DFT results

r2SCAN+rVV10 gives PbHg2I6 (space group #1) a magnetic moment of 0.00 μB per formula unit.

GGA-PBE predicts that CuFeC2O6 (space group #148) has a total spin moment per formula unit of 5.0 μB.

PBE+U predicts that Ag2Cr3NbO8 (space group R-3m) (remark: another spin order may be lower) has a magnetic moment per formula unit of 9.00 μB.

r²SCAN gives CuZn2F5 (space group Cmcm) a total magnetization per formula unit of 0.00 μB.